Simulation summary

Within PBEsol+DMFT, ZrNi2In3 (P6/mmm) is found to have a γ of 8.142 mJ/(mol K²).

Within PBEsol+DMFT, Pd2AuTe6 (P-31m) (under biaxial strain of -2.4% in the (0001) plane) is found to have a γ of 11.970 mJ/(mol K²).

TiIrSi (P-62m) was studied in PBEsol+DMFT, where its γ equals 6.255 mJ/(mol K²).

Within PBEsol+DMFT, Y2Co2Ga (Immm) is found to have a γ of 13.765 mJ/(mol K²).

Within PBEsol+DMFT, Ti2N (P-3m1) is found to have a γ of 11.076 mJ/(mol K²).

BaPbVO4 (Cmcm) was studied in PBEsol+DMFT, where its γ equals 37.534 mJ/(mol K²).

RuBi2 (Fm-3m) was studied in PBEsol+DMFT, where its γ equals 6.573 mJ/(mol K²).

Nb3Mo2Pd (P4/mmm) was studied in PBEsol+DMFT, where its γ equals 18.036 mJ/(mol K²).

Within PBEsol+DMFT, Zr3Ru3Ge2Si (P-62m) is found to have a γ of 10.665 mJ/(mol K²).

Within PBEsol+DMFT, Mn2SiGe (P21) is found to have a γ of 27.204 mJ/(mol K²).

Within PBEsol+DMFT, CoAlGe (P4/nmm) is found to have a γ of 5.172 mJ/(mol K²).

Cr3Ir13 (Amm2) was studied in PBEsol+DMFT, where its γ equals 43.63 mJ/(mol K²).

Within PBEsol+DMFT, the (001) surface of IrCo2 (C2/m) (11.6 Å film) is found to have a γ of 38.73 mJ/(mol K²).

WMoCuAl9 (P312) was studied in PBEsol+DMFT, where its γ equals 19.22 mJ/(mol K²).

NbMoAl6 (P4/mmm) was studied in PBEsol+DMFT, where its γ equals 12.816 mJ/(mol K²).

Within PBEsol+DMFT, 1T-VSe2 (P-3m1) is found to have a γ of 11.913 mJ/(mol K²).